{"compound": "BaPbRuGe₂ (barium lead ruthenium germanide)", "space_group": "I4mm, tetragonal", "method": "r²SCAN+rVV10", "average DOS within approximately ±0.2 eV of the Fermi level [states/eV per atom]": 0.632}
{"compound": "potassium cyanide", "space_group": "Pmmn, orthorhombic", "system": "S_N, 1 out of 8", "method": "PBEsol", "total spin magnetic moment of the cell [Bohr magnetons]": 1, "largest atomic spin magnetic moment [Bohr magnetons]": 0.329}
{"compound": "kesterite ZnAg₂SiS₄", "method": "the study of doping limits (r²SCAN, against HSE06's band edges)", "p-type dopability limit above the valence band edge [eV]": 0.24, "E_CBM − E_pin for n-type doping [eV]": 1.19, "lower of the n-type and p-type doping limits [eV]": 0.24}
{"compound": "NbCuO₃F", "space_group": "P1̄, triclinic", "method": "r2SCAN", "Bader partial charge averaged over Cu sites [e]": 1.31, "Bader partial charge averaged over Nb sites [e]": 2.86, "Bader partial charge averaged over O sites [e]": -1.14, "Bader partial charge averaged over F sites [e]": -0.75}
{"compound": "AsFCl2", "space_group": "Cm", "system": "at 1 GPa", "method": "HSE06+D3(BJ)", "theoretical smallest direct gap [eV]": 4.542, "directional harmonic mean hole mass ⟨1/m_h*⟩⁻¹ [m0]": 1.419}
{"compound": "C₆H₁₀O₃", "space_group": "P3₂, trigonal", "method": "evGW@r²SCAN", "theoretical energy band gap [eV]": 9.2}
{"compound": "sodium yttrium bromide(101̄) surface", "space_group": "P2₁/c, monoclinic", "system": "top layer Br, then Br, from the bulk band edges", "method": "r²SCAN+rVV10", "surface electron affinity [eV]": 2.8}
{"compound": "uranium oxytribromide", "space_group": "P4₂/mnm, tetragonal", "system": "calculated at 300 K", "method": "r²SCAN+rVV10", "median mean free path of heat-carrying phonons [nm]": 10, "median speed of heat-carrying phonons [km/s]": 4.3, "median lifetime of the phonons responsible for heat conduction [ps]": 1.9}